PBEsol+DMFT predicts that BaIrNiAs2 (I-4m2) has an electronic heat capacity coefficient γ of 9.705 mJ/(mol K²).

PBEsol+DMFT predicts that a film, in (101) orientation, of ZrCo2Ni4 (approximately 11 Å thick, indexed in the unit cell of the ordered structure) has an electronic heat capacity coefficient γ of 77.84 mJ/(mol K²).

PBEsol+DMFT gives MgTiFe4 (F-43m) an electronic heat capacity coefficient γ of 91.14 mJ/(mol K²).

PBEsol+DMFT gives Ru2Co3Ni2 (Cm) an electronic heat capacity coefficient γ of 54.033 mJ/(mol K²).

PBEsol+DMFT gives L12 TiAl3 (Pm-3m) (+4.5% shear strain between [110] and [001]) an electronic heat capacity coefficient γ of 6.044 mJ/(mol K²).

PBEsol+DMFT predicts that the (1 0 0) surface plane of BaFeRhP2 (I-4m2) (film thickness 7.7 Å) (remark: doubtful: the result may have an error that comes from the set-up or the analysis) has an electronic heat capacity coefficient γ of 29.940 mJ/(mol K²).

PBEsol+DMFT predicts that LaPd2Ga (P63/mmc) has an electronic heat capacity coefficient γ of 4.592 mJ/(mol K²).

PBEsol+DMFT predicts that Hf2VS6 (R-3) (+3% biaxial strain in the (0001) plane, other dimensions held) has an electronic heat capacity coefficient γ of 56.754 mJ/(mol K²).

PBEsol+DMFT gives Ca2CuO3 (Immm) (pressure: 10 GPa) (remark: doubtful: the run may have ended in a false, metastable or unconverged electronic or spin state) an electronic heat capacity coefficient γ of 5.382 mJ/(mol K²).

PBEsol+DMFT predicts that VW3C2N2 (P3m1) has an electronic heat capacity coefficient γ of 5.528 mJ/(mol K²).

PBEsol+DMFT gives TaW4Mo (Cmm2) an electronic heat capacity coefficient γ of 6.264 mJ/(mol K²).

PBEsol+DMFT gives HfZrTi2Mn2Ru2 (P-4m2) an electronic heat capacity coefficient γ of 26.312 mJ/(mol K²).

PBEsol+DMFT predicts that T′-La2CuO4 has an electronic heat capacity coefficient γ of 2.667 mJ/(mol K²).

PBEsol+DMFT gives Hf2NbTe6 (C2/m) an electronic heat capacity coefficient γ of 12.339 mJ/(mol K²).

PBEsol+DMFT predicts that V4N (Pm-3m) (ε_biax = -1% in the (110) plane) has an electronic heat capacity coefficient γ of 21.320 mJ/(mol K²).

PBEsol+DMFT predicts that Hf2Ti3ZrN6 (P-3m1) (remark: doubtful: the k-mesh, or the interpolation on it, may be too coarse) has an electronic heat capacity coefficient γ of 10.46 mJ/(mol K²).

PBEsol+DMFT predicts that NbCu (Pmmn) has an electronic heat capacity coefficient γ of 3.234 mJ/(mol K²).

PBEsol+DMFT predicts that HfTiCo2Pd2In2 (P4mm) ((1+1) SL) has an electronic heat capacity coefficient γ of 36.584 mJ/(mol K²).

PBEsol+DMFT gives Fe5Ir7 (Cmmm) (remark: not the ground state) an electronic heat capacity coefficient γ of 115.42 mJ/(mol K²).

PBEsol+DMFT gives CaRhAlSi2 (I-4m2) an electronic heat capacity coefficient γ of 3.245 mJ/(mol K²).

PBEsol+DMFT predicts that HfNbSnS6 (Cm) has an electronic heat capacity coefficient γ of 6.858 mJ/(mol K²).

PBEsol+DMFT gives the (110) surface of MoMn2Al (P4/mmm) (6.2 Å film) an electronic heat capacity coefficient γ of 47.80 mJ/(mol K²).

PBEsol+DMFT gives Ti2AuAg3 (P4mm) an electronic heat capacity coefficient γ of 20.778 mJ/(mol K²).

PBEsol+DMFT gives IrMn (P4/mmm) an electronic heat capacity coefficient γ of 21.04 mJ/(mol K²).